DFT-LDA run on CuVP2S6 [C2] finished: unit cell volume = 354.7 Å³, number of formula units Z = 2
SCAN run on Sc₂InN₃ [#139] finished: unit cell volume = 142.0 Å³, number of atoms in the cell = 12
r2SCAN+rVV10 run on K₂H [#164] finished: unit cell volume = 109.4 Å³, number of formula units Z = 1
MEAM (force field) run on MnFe₃Ni [#160] finished: unit cell volume (hexagonal axes, Z = 3) = 176.3 Å³
r²SCAN run on Y2RhAs2 [P63/mmc] finished: unit cell volume (Z = 2) = 219.5 Å³, volume per atom = 21.95 Å³
PET-OMat-S (machine-learned potential) run on V₃CrB₂ [#42] finished: unit cell volume (Z = 4) = 247.8 Å³, volume per atom = 10.33 Å³
DFT-LDA run on Ti₃Te [#194] finished: unit cell volume (Z = 2) = 132.5 Å³, volume per atom = 16.57 Å³
PET-OMat-S (machine-learned potential) run on Hf₂TaSi₉C₁₂ [#157] finished: unit cell volume (Z = 1) = 281.7 Å³
GGA-PBEsol run on TaW₂CN₂ [#187] finished: unit cell volume (6 atoms) = 61.81 Å³
GGA-PBEsol run on Ga2TeSSe [Cc] finished: unit cell volume = 566.1 Å³, number of formula units Z = 4, volume per atom = 28.30 Å³
PET-MAD-S 1.6 (machine-learned potential) run on Sn3Ge12Si [R3m] finished: unit cell volume (hexagonal axes, 48 atoms) = 1205 Å³
r²SCAN run on RbInSeS [#10] finished: unit cell volume = 217.8 Å³, number of formula units Z = 2